Simulation summary

crystal, theory, Hf spin moment [μB], Mn spin moment [μB]
C14 HfMn2, rVV10, 0.09, 0.99